rVV10 gives Bi3O4Cl [C2/c] a volume of the unit cell (32 atoms) of 578.9 Å³.

r2SCAN predicts that Sc2Fe3Si [Amm2] has a volume of the unit cell (24 atoms) of 353.0 Å³ and a volume per atom of 14.71 Å³.

r2SCAN+rVV10 predicts that CoTh2Br2 [C2/m] has a volume of the unit cell (10 atoms) of 285.1 Å³.

PBE+D3(BJ) gives hafnium(IV) telluride [P-3m1] a volume of the unit cell (3 atoms) of 85.65 Å³.

r2SCAN predicts that In5Sb3S3 [Pmm2] has a volume of the unit cell (Z = 1) of 366.0 Å³.

PET-MAD-S 1.6 (machine-learned potential) gives Mg2Zn5S4Se3 [R3m] a volume of the unit cell (hexagonal axes) of 915.8 Å³, a number of atoms in the cell of 42 and a volume per atom of 21.80 Å³.

r2SCAN predicts that trigermanium tetranitride [P31c] has a volume of the unit cell of 348.2 Å³ and a number of atoms in the cell of 28.

r2SCAN predicts that beta-dialuminium titanium pentaoxide [Cmcm] has a volume of the unit cell of 324.8 Å³ and a number of atoms in the cell of 32.

r2SCAN+U predicts that MnHfO3 [R-3] has a volume of the unit cell (hexagonal axes, Z = 6) of 366.3 Å³ and a volume per atom of 12.21 Å³.

r2SCAN predicts that La2AuSi2 [C2/m] has a volume of the unit cell of 488.2 Å³ and a number of formula units Z of 4.

SevenNet-l3i5 (machine-learned potential) gives rutile (titanium(IV) oxide) a volume of the unit cell (6 atoms) of 64.21 Å³.

r2SCAN predicts that K2LiInMo3O12 [P21] has a volume of the unit cell of 632.3 Å³ and a number of atoms in the cell of 38.

PET-OMat-S (machine-learned potential) predicts that InAlN2 [P3m1] has a volume of the unit cell of 53.00 Å³, a number of formula units Z of 1 and a volume per atom of 13.25 Å³.

PBEsol gives AlAsS4 [Cmmm] a volume of the unit cell (12 atoms) of 227.7 Å³.

PET-MAD-S 1.6 (machine-learned potential) gives Cs2CaI3Cl [Immm] a volume of the unit cell of 651.0 Å³, a number of atoms in the cell of 14 and a volume per atom of 46.50 Å³.

PBEsol gives strontium aluminum niobate [P4/mmm] a volume of the unit cell (10 atoms) of 119.5 Å³.

PET-OMat-S (machine-learned potential) predicts that Ru2SiGe [P21] has a volume of the unit cell (8 atoms) of 111.6 Å³.

r2SCAN+rVV10 gives CH2N6O2 [P-1] a volume of the unit cell (Z = 4) of 471.2 Å³.

r2SCAN predicts that FePbAs [Pmma] has a volume of the unit cell of 262.0 Å³ and a number of atoms in the cell of 12.

PBEsol gives B4 zinc monoxide a volume of the unit cell (4 atoms) of 47.16 Å³.

PET-OMAD-S (machine-learned potential) gives Ga4P3N [P-43m] a volume of the unit cell (8 atoms) of 140.8 Å³ and a volume per atom of 17.60 Å³.

r2SCAN+rVV10 predicts that Cs3Pb2Br9 [P-3m1] has a volume of the unit cell (14 atoms) of 513.1 Å³ and a volume per atom of 36.65 Å³.

r2SCAN+rVV10 gives magnesium selenide [Cmcm] a volume of the unit cell (Z = 8) of 352.8 Å³ and a volume per atom of 22.05 Å³.

r2SCAN predicts that Ba2GeSi7O18 [P1] has a volume of the unit cell (28 atoms) of 420.0 Å³.

r2SCAN predicts that CsAg2BiS3 [P21/c] has a volume of the unit cell (Z = 4) of 758.2 Å³.

r2SCAN+U predicts that NaCr(SO4)2 [C2/m] has a volume of the unit cell of 288.7 Å³ and a number of atoms in the cell of 24.

r2SCAN predicts that Ti8Co6PdPt [P2/m] (remark: doubtful) has a volume of the unit cell (16 atoms) of 224.4 Å³ and a volume per atom of 14.02 Å³.

PBEsol gives TiTa2NbN4 [I-4m2] a volume of the unit cell of 163.4 Å³ and a number of formula units Z of 2.

PBEsol gives Sr2LaRuO6 [P-1] a volume of the unit cell of 144.9 Å³ and a number of formula units Z of 1.

r2SCAN gives RbHgF4 [I41/a] a volume of the unit cell (24 atoms) of 409.9 Å³.

SevenNet-l3i5+D3(BJ) (machine-learned potential) predicts that Ba2LaNbO6 [C2/m] has a volume of the unit cell (Z = 2) of 327.2 Å³.

r2SCAN gives Ga2AlInO6 [R3] a volume of the unit cell (hexagonal axes) of 301.6 Å³, a number of formula units Z of 3 and a volume per atom of 10.05 Å³.